{"compound": "CrB-type AlHf", "method": "r2SCAN", "real part of the dielectric function at 633 nm": 3.7, "imaginary part of the dielectric function at 633 nm": 18}
{"compound": "Mo3V3Si2", "space_group": "Pmm2", "method": "r2SCAN", "real part of the dielectric function at 633 nm": 5.0, "imaginary part of the dielectric function at 633 nm": 38}
{"compound": "ZrCuAl2", "space_group": "P4/mmm", "method": "r2SCAN", "real part of the dielectric function at 633 nm": 3.2, "imaginary part of the dielectric function at 633 nm": 14}
{"compound": "Pd2Bi3", "space_group": "R-3c", "method": "r2SCAN+rVV10", "real part of the dielectric function at 633 nm": -18, "imaginary part of the dielectric function at 633 nm": 18}
{"compound": "Al9FeLa", "space_group": "P63/mmc", "method": "r2SCAN", "real part of the dielectric function at 633 nm": -6.4, "imaginary part of the dielectric function at 633 nm": 32}
{"compound": "Fe2Zn3", "space_group": "I4/mmm", "method": "r2SCAN", "real part of the dielectric function at 633 nm": -6.7, "imaginary part of the dielectric function at 633 nm": 16}
{"compound": "Ni2Mg2Ge3", "space_group": "C2/m", "method": "r2SCAN", "real part of the dielectric function at 633 nm": -2.2, "imaginary part of the dielectric function at 633 nm": 20}
{"compound": "Zn5Au4Cu", "space_group": "P4/mmm", "method": "r2SCAN", "real part of the dielectric function at 633 nm": -12, "imaginary part of the dielectric function at 633 nm": 8.4}
{"compound": "Sn3GaPd4Sr2", "space_group": "P-4m2", "method": "r2SCAN", "real part of the dielectric function at 633 nm": -12, "imaginary part of the dielectric function at 633 nm": 9.0}
{"compound": "InPt7Sb2", "space_group": "I4/mmm", "method": "r2SCAN", "real part of the dielectric function at 633 nm": -8.9, "imaginary part of the dielectric function at 633 nm": 23}
{"compound": "PtMnTi2", "space_group": "Fm-3m", "method": "r2SCAN", "real part of the dielectric function at 633 nm": -5.3, "imaginary part of the dielectric function at 633 nm": 17}
{"compound": "ScMgCu2", "space_group": "Fm-3m", "method": "r2SCAN", "real part of the dielectric function at 633 nm": -6.5, "imaginary part of the dielectric function at 633 nm": 5.3}
{"compound": "Au2SbP2", "space_group": "C2/m", "method": "r2SCAN", "real part of the dielectric function at 633 nm": 8.1, "imaginary part of the dielectric function at 633 nm": 24}
{"compound": "Ga2Ba3Si3", "space_group": "Cmcm", "method": "r2SCAN", "real part of the dielectric function at 633 nm": 4.3, "imaginary part of the dielectric function at 633 nm": 12}
{"compound": "Pu2ThC2", "space_group": "R-3m", "method": "r2SCAN", "real part of the dielectric function at 633 nm": 0.10, "imaginary part of the dielectric function at 633 nm": 18}
{"compound": "InPd3Ti2", "space_group": "P-3m1", "method": "r2SCAN", "real part of the dielectric function at 633 nm": 1.5, "imaginary part of the dielectric function at 633 nm": 14}
{"compound": "NbPt5Al", "space_group": "P4/mmm", "method": "r2SCAN", "real part of the dielectric function at 633 nm": 15, "imaginary part of the dielectric function at 633 nm": 35}
{"compound": "Bi3La2Sr4O2", "space_group": "I4/mmm", "method": "r2SCAN+rVV10", "real part of the dielectric function at 633 nm": 12, "imaginary part of the dielectric function at 633 nm": 3.8}
{"compound": "CoYbC2", "space_group": "Amm2", "method": "r2SCAN", "real part of the dielectric function at 633 nm": 5.9, "imaginary part of the dielectric function at 633 nm": 13}
{"compound": "Ba2Sr2PdAu2", "space_group": "C2/m", "method": "r2SCAN", "real part of the dielectric function at 633 nm": -3.6, "imaginary part of the dielectric function at 633 nm": 8.5}
{"compound": "In5CoZr", "space_group": "P4/mmm", "method": "r2SCAN", "real part of the dielectric function at 633 nm": 9.1, "imaginary part of the dielectric function at 633 nm": 22}
{"compound": "MnGeON", "space_group": "P4/nmm", "method": "r2SCAN+rVV10", "real part of the dielectric function at 633 nm": 9.8, "imaginary part of the dielectric function at 633 nm": 3.2}
{"compound": "AuCu3Y4", "space_group": "Pmm2", "method": "r2SCAN", "real part of the dielectric function at 633 nm": -9.9, "imaginary part of the dielectric function at 633 nm": 12}
{"compound": "ScPd5Al2", "space_group": "I4/mmm", "method": "r2SCAN", "real part of the dielectric function at 633 nm": 7.7, "imaginary part of the dielectric function at 633 nm": 21}
{"compound": "Zn2CaSi2", "space_group": "P4/nmm", "method": "r2SCAN", "real part of the dielectric function at 633 nm": 16, "imaginary part of the dielectric function at 633 nm": 16}
{"compound": "Cu9Fe9S16", "space_group": "P-42m", "method": "r2SCAN", "real part of the dielectric function at 633 nm": 7.7, "imaginary part of the dielectric function at 633 nm": 17}
{"compound": "AlRh3Y2", "space_group": "R-3m", "method": "r2SCAN", "real part of the dielectric function at 633 nm": 0.96, "imaginary part of the dielectric function at 633 nm": 24}
{"compound": "LaZrSn", "space_group": "I4/mmm", "method": "r2SCAN", "real part of the dielectric function at 633 nm": 1.9, "imaginary part of the dielectric function at 633 nm": 16}
{"compound": "Zr4N", "space_group": "Pm-3m", "method": "r2SCAN", "real part of the dielectric function at 633 nm": -0.70, "imaginary part of the dielectric function at 633 nm": 21}
{"compound": "GaPtZr2", "space_group": "P21/m", "method": "r2SCAN", "real part of the dielectric function at 633 nm": -0.87, "imaginary part of the dielectric function at 633 nm": 18}
{"compound": "ZnRu5Nb2B2", "space_group": "P4/mbm", "method": "r2SCAN", "real part of the dielectric function at 633 nm": 10, "imaginary part of the dielectric function at 633 nm": 29}
{"compound": "AlZr5", "space_group": "Cmmm", "method": "r2SCAN", "real part of the dielectric function at 633 nm": -5.2, "imaginary part of the dielectric function at 633 nm": 23}